Simulation summary

r2SCAN meta-GGA predicts that Ga2 Hf3 Ta1 in Fmm2, no. 42 has an E_above_hull of 19 meV/atom, a cohesive energy (E_coh) of 5.89 eV/atom, a density of states at the Fermi energy of 0.63 per eV per atom, an unrenormalized Sommerfeld coefficient γ0 of 8.94 mJ/(mol K²), a theoretical density of 12.64 g cm⁻³ and an E_form (SOC) of -0.441 eV/atom.

r2SCAN meta-GGA gives Ge2 O1 Sc2 Y2 in I4/mmm, no. 139 an E_above_hull of 0.0 meV/atom, a cohesive energy (E_coh) of 5.49 eV/atom, a density of states at the Fermi energy of 0.35 per eV per atom, an unrenormalized Sommerfeld coefficient γ0 of 5.81 mJ/(mol K²) and a theoretical density of 5.13 g cm⁻³.

r2SCAN meta-GGA predicts that F6 Na1 Rb2 Rh1 in Fm3̄m, no. 225 has a phonon entropy Sph(50 K) of 32 J/(mol K), a phonon entropy Sph(100 K) of 99 J/(mol K), a phonon entropy Sph(200 K) of 213 J/(mol K), a phonon entropy Sph(298 K) of 295 J/(mol K), a phonon entropy Sph(600 K) of 457 J/(mol K) and a phonon entropy Sph(1000 K) of 582 J/(mol K).

r2SCAN meta-GGA gives SrAg3Al2 in Pnma an E_above_hull of 1 meV/atom, a cohesive energy (E_coh) of 3.21 eV/atom, a density of states at the Fermi energy of 0.43 per eV per atom, an unrenormalized Sommerfeld coefficient γ0 of 6.12 mJ/(mol K²) and a theoretical density of 5.99 g cm⁻³.

PBEsol+DMFT gives Ir2 Ta1 Ti1 in P4/mmm, no. 123 a Sommerfeld parameter γ of 5.640 mJ/(mol K²).

a learned potential, harmonic, on a structure that the potential relaxed and DFT didn't gives Ge1 Hf1 S3 in Pnma, no. 62 an ω_upper/ω_lower of the lowest phonon gap (MLIP, 1 if none) of 1.17, a zero-point vibrational energy (ZPVE) from a machine-learning interatomic potential of 37.8 meV/atom and a harmonic lattice entropy at 298 K from ML force field phonons of 156.5 J/(mol K).

r2SCAN meta-GGA predicts that Li6 O6 Tc1 in P1̄, no. 2 has an E_above_hull of 60 meV/atom, a cohesive energy (E_coh) of 4.46 eV/atom, a density of states at the Fermi energy of 0.10 per eV per atom, an unrenormalized Sommerfeld coefficient γ0 of 3.0 mJ/(mol K²) and a theoretical density of 3.15 g cm⁻³.

r2SCAN+rVV10 gives mercuric sulfide (HgS) in P4₂/mnm, no. 136 an E_above_hull of 83 meV/atom, a cohesive energy (E_coh) of 2.07 eV/atom, a density of states at the Fermi energy of 0.002 per eV per atom, an unrenormalized Sommerfeld coefficient γ0 of 0.010 mJ/(mol K²), a theoretical density of 7.20 g cm⁻³ and an E_form (SOC) of -0.170 eV/atom. In experiments on HgS (P3121), the formation enthalpy is -58.2 kJ/mol (298 K, red form). In experiments on HgS (phase not stated), the cohesive energy is 95 kcal/mol and the density is 8.1 g/cm³.

r2SCAN+rVV10 predicts that amorphous B₀.₅₃P₀.₂₆Si₀.₂₁O₁.₈₆ (remark: a learned potential made the glass) has a vibrational entropy at 300 K of 1.61 k_B per atom and a ZPE of 118 meV/atom.

r2SCAN meta-GGA predicts that La2Co4Ge3P in P4mm has an E_above_hull of 8 meV/atom, a cohesive energy (E_coh) of 4.83 eV/atom, a density of states at the Fermi energy of 0.59 per eV per atom, an unrenormalized Sommerfeld coefficient γ0 of 14.0 mJ/(mol K²) and a theoretical density of 7.54 g cm⁻³.

r2SCAN meta-GGA gives Cr2 Se4 Ti1 in Cm, no. 8 an E_above_hull of 17 meV/atom, a cohesive energy (E_coh) of 4.10 eV/atom, a density of states at the Fermi energy of 0.25 per eV per atom, an unrenormalized Sommerfeld coefficient γ0 of 4.06 mJ/(mol K²) and a theoretical density of 5.46 g cm⁻³.

r2SCAN meta-GGA gives Co5Zn in C2/m an E_above_hull of 48 meV/atom, a cohesive energy (E_coh) of 4.15 eV/atom, a density of states at the Fermi energy of 0.60 per eV per atom, an unrenormalized Sommerfeld coefficient γ0 of 8.52 mJ/(mol K²) and a theoretical density of 8.90 g cm⁻³.

r2SCAN, harmonic, at constant volume predicts that Ba7 Mg1 O48 Ta16 in Cm, no. 8 has a constant-volume heat capacity at 298 K (r2SCAN, harmonic approximation) of 1361 J/(mol K).

r2SCAN meta-GGA predicts that Nb3 Ru1 Ta4 in P4/mmm, no. 123 has an E_above_hull of 39 meV/atom, a cohesive energy (E_coh) of 7.32 eV/atom, a density of states at the Fermi energy of 0.93 per eV per atom, an unrenormalized Sommerfeld coefficient γ0 of 17.52 mJ/(mol K²), a theoretical density of 13.2 g cm⁻³ and an E_form (SOC) of -0.150 eV/atom.

PBEsol+DMFT predicts that Ni4 Sc1 Zn1 in F4̄3m, no. 216 has a Sommerfeld parameter γ of 12.132 mJ/(mol K²).

PBEsol+DMFT predicts that the (101̄1) face of Fe7 W6 in R3̄m, no. 166 (film thickness 4.0 Å) has a Sommerfeld parameter γ of 201.8 mJ/(mol K²).

PBEsol+DMFT predicts that Au1 Ni2 Pt3 in P4/mmm, no. 123 (at a pressure of 5 GPa) has a Sommerfeld parameter γ of 37.686 mJ/(mol K²).

r2SCAN+U predicts that B4 Bi1 Cr3 O12 in R32, no. 155 has a phonon entropy Sph(50 K) of 14 J/(mol K), a phonon entropy Sph(100 K) of 58 J/(mol K), a phonon entropy Sph(200 K) of 170 J/(mol K), a phonon entropy Sph(298 K) of 278 J/(mol K), a phonon entropy Sph(600 K) of 536 J/(mol K) and a phonon entropy Sph(1000 K) of 762 J/(mol K).

DFT (PBEsol) gives L12 Cu₃Al a lowest zone-centre optic mode frequency (negative when imaginary) of 166.3 cm^-1, an average linear CTE at room temperature of 14.42 ppm/°C, an overall Grueneisen parameter (T = 300 K) of 2.069, a constant-pressure heat capacity (Cp) at room temperature of 95.76 J/(mol K) and an entropy at 298.15 K of 120.44 J/(mol K). Experiment gives Cu3Al (phase not stated) a heat capacity of 97.24 J/(mol K) (290 to 373 K, mean over 17-100 C).

r2SCAN+U predicts that Cs2NaMnF6 in I4/mmm has a CV at 50 K of 65 J/(mol K), a CV at 100 K of 138 J/(mol K), a CV at 200 K of 202 J/(mol K), a CV at 298 K of 224 J/(mol K), a CV at 600 K of 242 J/(mol K) and a CV at 1000 K of 247 J/(mol K).

PBEsol+DMFT gives Co1 Ir1 Ti4 in P4/mmm, no. 123 a Sommerfeld parameter γ of 11.442 mJ/(mol K²).

r2SCAN+rVV10 predicts that Ba1 In2 Te4 in P4/nbm, no. 125 has a CV at 50 K of 98.7 J/(mol K), a CV at 100 K of 144.9 J/(mol K), a CV at 200 K of 165.9 J/(mol K), a CV at 298 K of 170.8 J/(mol K), a CV at 600 K of 173.6 J/(mol K) and a CV at 1000 K of 174.3 J/(mol K).

r2SCAN meta-GGA gives Au1 In2 Pd1 in P3̄m1, no. 164 an E_above_hull of 14 meV/atom, a cohesive energy (E_coh) of 3.49 eV/atom, a density of states at the Fermi energy of 0.39 per eV per atom, an unrenormalized Sommerfeld coefficient γ0 of 3.72 mJ/(mol K²), a theoretical density of 10.4 g cm⁻³ and an E_form (SOC) of -0.420 eV/atom.

r2SCAN meta-GGA predicts that Mn1 Nb2 Ru1 in P4/mmm, no. 123 has an E_above_hull of 88 meV/atom, a cohesive energy (E_coh) of 5.72 eV/atom, a density of states at the Fermi energy of 0.53 per eV per atom, an unrenormalized Sommerfeld coefficient γ0 of 5.04 mJ/(mol K²) and a theoretical density of 9.48 g cm⁻³.